First-principles data

Compound	Symmetry	Functional	Result
Cd4S3Te	C2/c, No. 15	PET-OMat-S (machine-learned potential)	unit cell volume 734.7 Å³; number of atoms in the cell 32
CsAg2Bi	R-3m, No. 166	r2SCAN+rVV10	unit cell volume (hexagonal axes) 415.0 Å³; number of formula units Z 3